{"compound": "YSbO3", "space_group": "R3m", "method": "HSE06 hybrid DFT", "cell volume (hexagonal axes, Z = 3) [Å³]": 266.5}
{"compound": "CuAu-ordered Ga0.5Al0.5As", "method": "PBE+D3(BJ)", "unit-cell volume (4 atoms) [Å³]": 91.87}
{"compound": "NaYIn2Br6", "space_group": "R3", "method": "r2SCAN meta-GGA", "unit cell volume (hexagonal axes) [Å³]": 1038, "number of atoms in the cell": 30}
{"compound": "CdIn2Se4", "space_group": "Ama2", "method": "DFT (PBEsol)", "cell volume V [Å³]": 793.3, "number of atoms in the cell": 28}
{"compound": "Te", "space_group": "P3121", "method": "PET-OMat-S (machine-learned potential)", "cell volume (3 atoms) [Å³]": 105.6}
{"compound": "AgY3As2Te2", "space_group": "P-4m2", "method": "optPBE-vdW", "unit-cell volume [Å³]": 257.8, "number of formula units Z": 1}
{"compound": "dhcp Pd", "method": "GFN1-xTB (tight binding)", "volume of the unit cell [Å³]": 63.51, "number of atoms in the cell": 4}
{"compound": "RbTl3U2S6", "space_group": "C2/m", "method": "r2SCAN+rVV10", "unit cell volume [Å³]": 682.1, "number of atoms in the cell": 24, "volume per atom [Å³]": 28.42}
{"compound": "YCu2", "space_group": "Imma", "method": "rev-vdW-DF2", "volume of the conventional unit cell (Z = 4) [Å³]": 211.9}
{"compound": "corundum V2O3", "space_group": "R-3c", "method": "MACE-MPA-0 (machine-learned potential)", "remark": "doubtful: it relaxed to a cell whose proportions differ from the given one's by over 8%", "volume of the conventional unit cell (hexagonal axes, Z = 6) [Å³]": 319.6}
{"compound": "K2CaCdP2", "space_group": "Ibam", "method": "r2SCAN+rVV10", "cell volume V [Å³]": 668.9, "number of formula units Z": 4}
{"compound": "Ti2CN", "space_group": "P4/mmm", "method": "DFT-LDA", "unit-cell volume [Å³]": 37.46, "number of atoms in the cell": 4, "volume per atom [Å³]": 9.364}